* GaSiO3 in C2/c: r²SCAN+rVV10 unit cell volume (40 atoms) 442.4 Å³, volume per atom 11.06 Å³
* Au₄InPbSb₂ (gold indium lead antimonide) in Fmmm, No. 69: hybrid DFT (HSE06) unit cell volume (Z = 4) 758.7 Å³
* BeSiP₂ in Pna2₁, No. 33: HISS volume of the conventional unit cell (Z = 4) 263.5 Å³, volume per atom 16.47 Å³
* Ge3C in P-4m2: DFT-PBEsol volume of the conventional unit cell (Z = 2) 135.1 Å³